DFT results

Pb2ScBiO6 [Fm-3m] (on the lattice of Pb2ScNbO6) was studied in vdW-DF-cx, where its calculated Eg^dir equals 2.349 eV. Sc2Zn3Al [Fmmm] was studied in r²SCAN, where its volume magnetization μ0M equals 0.069 T and its spin polarisation at the Fermi level equals 14 %. HfS2 [Fd-3m] was studied in HSE06 with spin–orbit coupling, where its 900 K conductivity-to-relaxation-time ratio (undoped) equals 0.0017 ×10¹⁸ per Ω m s. Within r2SCAN with spin–orbit coupling, MgBeSe2 [Cm] is found to have a valence-band spin-splitting energy of 0.00 meV, a valence-band spin-splitting strength αv of 0.15 eV Å and a spin-splitting energy ΔE (CB) of 0.00 meV. Within r2SCAN+rVV10, β-Mo2N(001) deposited on hexagonal Mg(10-11) is found to have a work of separation W_sep of 2.54 J m-2, a minimum atom–atom distance between film and substrate of 2.13 Å and a work function of Mo2N minus that of Mg of -0.296 eV. MgNiAl6V8O32 [P1] was studied in HSE06, where its calculated energy gap equals 2.48 eV. Li2Tl2ThS4 [C2/m] was studied in r²SCAN, where its effective electron mass at 21° to the [101] direction equals 0.35 m₀, its electron effective mass along the b axis equals 0.55 m₀ and its effective electron mass at 18° to the [10−1] direction equals 2.1 m₀. 6R-tantalum disulfide (-4.5% biaxial strain in the (0001) plane) was studied in r2SCAN-L, where its DOS within ~0.2 eV of EF equals 0.548 states/eV per atom. Within r²SCAN, Zr2Cu3Al [P6_3/mmc] is found to have a resistivity–mean free path product along the worst axis of 14.0 ×10⁻¹⁶ Ω m² and a current spin polarization of -27 %. KCaI2Br [P1] (+2% biaxial strain in the (001) plane) was studied in PET-MAD-S 1.6+D3(BJ) (machine-learned potential), where its elastic strain energy equals 2.010 meV/atom and its average in-plane stress (tensile positive) equals 0.401 GPa. Within r²SCAN, Sr2Rh4CuSn3 [P-4m2] is found to have a resistivity–mean free path product along the worst axis of 33.7 ×10⁻¹⁶ Ω m². Ta4FeRh [P4/mcc] was studied in r²SCAN, where its Curie point equals 254 K, its TMF equals 454 K, its Curie–Weiss temperature equals 454 K and its spin-wave bandwidth equals 493 meV.